Simulation summary

r²SCAN gives triclinic Rb3CaF6 (rubidium calcium fluoride) (P-1) a ΔE_hull of 70 meV/atom, a cohesive energy per atom of 3.94 eV atom⁻¹ and a D_calc of 3.40 g/cc.
r²SCAN gives orthorhombic BaLaGaO4 (barium lanthanum gallium oxide) (P212121) a ΔE_hull of 0.0 meV/atom, a cohesive energy per atom of 5.87 eV atom⁻¹ and a D_calc of 6.33 g/cc.